Crystal  Space group  Method  Result
CuAg  P-6m2  MS2  cell volume (2 atoms) 28.53 Å³
CaZr2Pt3 intermetallic  P4/mmm  optB88-vdW  cell volume 121.2 Å³; number of formula units Z 1